Calculated properties

optB86b-vdW predicts that IrMg3Si2Y3 (P-62m) has a volume of the unit cell (9 atoms) of 188.2 Å³.
DFT-r2SCAN gives hexagonal Laves phase Ru2Sc a volume of the unit cell of 193.7 Å³ and a number of atoms in the cell of 12.